Calculated properties

Compound, Symmetry, Theory, Result
chalcopyrite zinc silicon arsenide, I-42d, r²SCAN, unit cell volume (Z = 4) 343.4 Å³
ZnHfO3, Pc, r²SCAN, unit cell volume 225.4 Å³; number of formula units Z 4; volume per atom 11.27 Å³
Ag2 Au2 O4 Pb1 Sn1, C2, HSE, unit cell volume 355.5 Å³; number of atoms in the cell 20
Al1 Nb1 Ru2, Fm-3m, r²SCAN, unit cell volume (Z = 4) 233.4 Å³
Ag2 Au1 Se4 Ti1 Tl1, P-42m, r²SCAN, unit cell volume 256.1 Å³; number of atoms in the cell 9
As1 Si2 Zr5, I4/mcm, r²SCAN, unit cell volume 612.2 Å³; number of atoms in the cell 32
TaVS5, Pmm2, PBE+D3(BJ), unit cell volume (Z = 1) 166.6 Å³
CeMg2Si2-type BaPd2As2, -, r²SCAN, unit cell volume 111.3 Å³; number of atoms in the cell 5; volume per atom 22.26 Å³
K6MnZrTiO4F8, C2/m, r2SCAN+rVV10, unit cell volume 1287 Å³; number of atoms in the cell 84; volume per atom 15.32 Å³
In2Al2BP5, Cm, GFN1-xTB (tight binding), unit cell volume 421.7 Å³; number of formula units Z 2
Al1 Ga6 La2, P-3m1, r²SCAN, unit cell volume (Z = 1) 184.7 Å³
Pt6 Se1 Te3, R3, HSE, unit cell volume (hexagonal axes) 613.5 Å³; number of formula units Z 3